When trigonal Ni$_{2}$AuSn$_{2}$ in P3m1, #156 is calculated with mBEEF, the unit cell volume is 82.85 Å³ and the number of formula units Z is 1.
We ran DFT (r2SCAN) on Cu4Au3Zn4 in Immm and found that its conventional cell volume is 307.3 Å³ and its number of atoms in the cell is 22.
We ran DFT (r2SCAN) on Mg4Sb2O9 in P-1 and found that its unit-cell volume (Z = 2) is 324.9 Å³.
When α-PbO$_{2}$ is calculated with DFT (r2SCAN), the unit-cell volume is 164.5 Å³ and the number of atoms in the cell is 12.
We ran DFT (PBEsol) on monoclinic BaCu$_{4}$P$_{2}$ in P2/m, #10 and found that its volume of the conventional unit cell is 116.9 Å³ and its number of atoms in the cell is 7.
When orthorhombic Cu$_{2}$MgSe$_{6}$ in Pnnm, #58 is calculated with r2SCAN+rVV10, the unit cell volume is 368.6 Å³ and the number of atoms in the cell is 18.
When zincblende MgSe is calculated with DFT (PBEsol), the cell volume (Z = 4) is 209.2 Å³ and the volume per atom is 26.15 Å³.
When cubic Al in Fm$\bar{3}$m, #225 is calculated with DFT (PBE), the conventional cell volume is 65.96 Å³ and the number of atoms in the cell is 4.
When monoclinic InNbO$_{4}$ in C2/m, #12 is calculated with MACE-MPA-0 (machine-learned potential), the unit cell volume (24 atoms) is 357.1 Å³.
When tetragonal Rh$_{4}$ZnGa$_{2}$Bi in I4/mmm, #139 is calculated with DFT (r2SCAN), the volume of the unit cell is 533.1 Å³, the number of atoms in the cell is 32 and the volume per atom is 16.66 Å³.
When zinc-blende GeC in F-43m is calculated with hybrid DFT (HSE06), the unit cell volume is 94.88 Å³, the number of atoms in the cell is 8 and the volume per atom is 11.86 Å³.
When monoclinic AcHfF$_{7}$ in P2$_{1}$/m, #11 is calculated with DFT (r2SCAN), the unit cell volume (Z = 2) is 246.8 Å³ and the volume per atom is 13.71 Å³.
When Ta4Cr in I4/m is calculated with SevenNet-l3i5 (machine-learned potential), the unit cell volume is 170.7 Å³ and the number of formula units Z is 2.
We ran DFT (r2SCAN) on trigonal BiMgTeO$_{6}$ in P$\bar{3}$1c, #163 and found that its volume of the conventional unit cell is 222.1 Å³ and its number of formula units Z is 2.
We ran DFT (PBEsol) on cubic Ra$_{2}$Sn in Fm$\bar{3}$m, #225 and found that its conventional cell volume is 609.4 Å³ and its number of formula units Z is 4.
We ran hybrid DFT (HSE06) on La3RhO7 in Cmcm and found that its unit cell volume is 629.1 Å³ and its number of formula units Z is 4.